{"formula": "tetragonal Y₂PtN₂", "sg": "I4/mmm", "case": "neutral antisite platinum on the yttrium sublattice (Pt_Y), 25-atom supercell, referenced to the pure elements", "xc": "r2SCAN meta-GGA", "defect formation enthalpy ΔH_f [eV]": 6.78}